According to r2SCAN+U, Fe4F11 [No. 1] has a ρ of 3.28 g/cm^3 and an energy above the convex hull of competing phases of 70 meV/atom.
At the r2SCAN+rVV10 level, Eu2PO3N [No. 2] shows a ρ of 6.85 g/cm^3, an energy above the convex hull of competing phases of 73 meV/atom and a cohesive energy of 5.68 eV atom⁻¹.
At the DFT-PBE level, SrCaHf2O4F4 [Pm] shows a ρ of 6.634 g/cm^3, a mean nearest-neighbour distance of 2.170 Å, a length of lattice vector a of 6.496 Å, a cell parameter along the b axis of 3.744 Å, a c lattice constant of 6.789 Å and a β (conventional cell) of 108.7 degrees.
Experimentally, Cu2CaSi2 (I4/mmm) has a = 4.04, c = 10 Å (ThCr2Si2 type). According to DFT-PBEsol, Cu2CaSi2 [No. 139] has a ρ of 4.696 g/cm^3, a mean nearest-neighbour distance of 2.510 Å, a length of lattice vector a of 4.012 Å, a c lattice constant of 9.812 Å and a mean distance between the copper site and the 4 closest atoms of 2.375 Å.
According to r2SCAN+U+rVV10, RbMnO2 [Cmcm] has a ρ of 5.13 g/cm^3 and an energy above the convex hull of competing phases of 72 meV/atom.
According to r2SCAN+rVV10, Sn2OI2 [No. 12] has a ρ of 4.70 g/cm^3 and a cohesive energy of 3.34 eV atom⁻¹.
At the DFT-r2SCAN level, PdK2Br3F [No. 38] shows a ρ of 3.72 g/cm^3, an energy above the convex hull of competing phases of 18 meV/atom and a cohesive energy of 3.11 eV atom⁻¹.
At the r2SCAN+rVV10 level, Sn2PtOsTa2 [No. 122] shows a ρ of 13.71 g/cm^3, an energy above the convex hull of competing phases of -21 meV/atom and a cohesive energy of 6.82 eV atom⁻¹.
At the DFT-r2SCAN level, RhK2S2 [No. 71] shows a ρ of 3.38 g/cm^3, an energy above the convex hull of competing phases of 31 meV/atom and a cohesive energy of 3.59 eV atom⁻¹.
At the r2SCAN+rVV10 level, Ir3CdSb3S5 [No. 146] shows a ρ of 8.81 g/cm^3, an energy above the convex hull of competing phases of 277 meV/atom, a cohesive energy of 4.32 eV atom⁻¹ and an electronic density of states at the Fermi level N(EF) of 0.55 per eV per atom.
Experimentally, LiNaSO4 (hexagonal, P31c) has a density of 2.54 g/cm³. According to DFT-r2SCAN, LiNaSO4 [No. 159] has a ρ of 2.34 g/cm^3, an energy above the convex hull of competing phases of 42 meV/atom and a cohesive energy of 4.39 eV atom⁻¹.
According to DFT-r2SCAN, BiNdRa2O6 [No. 87] has a ρ of 8.67 g/cm^3 and an energy above the convex hull of competing phases of -102 meV/atom.
According to DFT-PBE, Sn2SrCaO6 [No. 121] has a ρ of 5.746 g/cm^3, a mean nearest-neighbour distance of 2.167 Å, a length of lattice vector a of 5.674 Å, a c lattice constant of 8.279 Å and a mean distance between the calcium site and the 12 closest atoms of 2.879 Å.
In the lab, VAgO3 (orthorhombic) shows a density of 5200 kg/m³, or 5.2 g/cm³. According to DFT-PBE, VAgO3 [No. 12] has a ρ of 1.16 g/cm^3, an energy above the convex hull of competing phases of 24 meV/atom and a cohesive energy of 5.13 eV atom⁻¹.
At the r2SCAN+U level, TiCoLi2O4 [No. 5] shows a ρ of 4.27 g/cm^3 and an energy above the convex hull of competing phases of 42 meV/atom.
According to DFT-r2SCAN, Na6Si2O7 [No. 2] has a ρ of 2.75 g/cm^3, an energy above the convex hull of competing phases of 8 meV/atom and a cohesive energy of 4.76 eV atom⁻¹.